Formula  Symmetry  Functional  K$_{0}$ [GPa]
cubic CuInSc  F$\bar{4}$3m, cubic  DFT (PBEsol)  84
monoclinic OP$_{2}$Zr$_{2}$  C2/m, monoclinic  MACE-MPA-0 (machine-learned potential)  78
orthorhombic AgCu$_{5}$Zn$_{2}$  Amm2, orthorhombic  r2SCAN meta-GGA  139
orthorhombic B$_{3}$W$_{2}$  Imm2, orthorhombic  r2SCAN meta-GGA  342
LiGaO2  Pna21  r2SCAN+rVV10  98
tetragonal La$_{2}$Pd$_{2}$Sn  P4/mbm, tetragonal  SevenNet-l3i5 (machine-learned potential)  71
MnHfO4  P2/c  r2SCAN+U  172
orthorhombic Mo$_{3}$Ni$_{2}$Ta  Fmm2, orthorhombic  DFT (PBEsol)  263
BaMg5Sn2  Immm  r2SCAN meta-GGA  40
TaMo3  Immm  r2SCAN meta-GGA  257
SnSbTe3  P21/m  r2SCAN+rVV10  34
rhombohedral Cu$_{2}$FeGaO$_{7}$Rh$_{2}$  R3m, rhombohedral  r2SCAN+U  190
monoclinic Ba$_{4}$In$_{2}$O$_{7}$  P2$_{1}$/c, monoclinic  r2SCAN meta-GGA  76
Fe10OF19  Amm2  r2SCAN+U  113
tetragonal AsBiGa$_{2}$  I$\bar{4}$2d, tetragonal  r2SCAN+rVV10  57
monoclinic PdPtSe$_{4}$  P2/m, monoclinic  r2SCAN+rVV10  57